First-principles data

AlB2-type CrB2
functional: GGA-PBEsol
remark: in its own antiferromagnetic order
total spin moment per formula unit: 0.00 μB

Ca3CuAg2 (space group Pnma)
functional: r2SCAN+rVV10
net magnetic moment: 0.00 μB/formula unit

MgCa2 (space group Fddd)
functional: r2SCAN meta-GGA
total magnetic moment per formula unit: 0.00 μB

Mo2Sc5C7 (space group Cmmm)
functional: r2SCAN meta-GGA
M_tot: 0.00 μB per formula unit